Calculated properties

Formula & Method & Remark & Conduction band offset of Al$_{0.5}$Zr$_{0.5}$O$_{1.5}$N$_{0.17}$ with respect to 4H-SiC [eV] \\
\hline
Al$_{0.5}$Zr$_{0.5}$O$_{1.5}$N$_{0.17}$/4H-SiC & r2SCAN with hybrid band edges & a learned potential made the glass; this method failed a lab check: barrier for electrons & 0.408 \\